When a dilute N solute in Hf5Al2C3 [R-3m] is calculated with r²SCAN, the enthalpy of solution of N substituting for C is -3.75 eV, the enthalpy of solution of N substituting for C at the solubility limit is 0.04 eV and the misfit volume of substitutional nitrogen on the carbon sublattice is -3.1 Å3.